Calculated properties

A neutral C interstitial in LaZnAl (space group C2/m) (24-atom cell, from the pure elements) was studied in r2SCAN meta-GGA, where its ΔE$_{f}$ equals 0.89 eV.
Within DFT (PBEsol), a neutral Sn vacancy in SrAu2ZnSn (space group I-4m2) (25-atom cell, from the pure elements) is found to have a ΔE$_{f}$ of 1.54 eV.
Within r2SCAN+D3(BJ)-ATM, a neutral Ba vacancy in Ba2CuWO6 (space group I4/mmm) (30-atom cell, from the pure elements) is found to have a ΔE$_{f}$ of 9.36 eV.
Within r2SCAN meta-GGA, a neutral Hg-on-Ca antisite defect in hexagonal CaHg$_{2}$ (space group P6/mmm) (36-atom host supercell, Hg-rich regime) is found to have a ΔE$_{f}$ of 0.27 eV.
Within HSE06 hybrid DFT, a neutral S vacancy (site 3 of 4) in Cd2STe (space group R3m) (48-atom cell, from the pure elements) (remark: doubtful: it includes the strain energy of another functional's geometry) is found to have a ΔE$_{f}$ of 2.93 eV.
Within DFT-LDA, a neutral Ge vacancy (site 3 of 7) in orthorhombic ordered Sn$_{0.3}$Ge$_{0.7}$ (space group Imm2) (30-atom host supercell, Sn-rich regime) is found to have a ΔE$_{f}$ of 2.46 eV.
A neutral S vacancy (site 6 of 9) in TaW4S9Te (space group R3m) (45-atom cell, from the pure elements) was studied in HSE06 hybrid DFT (remark: doubtful: it includes the strain energy of another functional's geometry), where its ΔE$_{f}$ equals 2.61 eV.
A neutral Nb self-interstitial in triclinic Mg$_{2}$Nb$_{2}$O$_{7}$ (space group P$\bar{1}$) (vs. pure elements, 44 atoms/cell) was studied in HSE06 hybrid DFT, where its ΔE$_{f}$ equals 2.30 eV.